DFT results

1. ScTi (P-6m2, #187), superlattice with a 1 + 1 repeat: DFT-r2SCAN calculated energy band gap 0.0 eV